DFT results

According to PBEsol, MgMn3STe3 (C2, No. 5) has a unit cell volume of 427.4 Å³ and a number of atoms in the cell of 16. According to r2SCAN, C2InTi2 (I4/mmm, No. 139) has a volume of the unit cell (Z = 2) of 126.6 Å³. According to r2SCAN, Cu3Pd7 (C2/m, No. 12) has a unit cell volume of 279.4 Å³, a number of formula units Z of 2 and a volume per atom of 13.97 Å³. According to r2SCAN, Pd8Te2Se (C2/m) has a volume of the unit cell of 375.3 Å³ and a number of atoms in the cell of 22.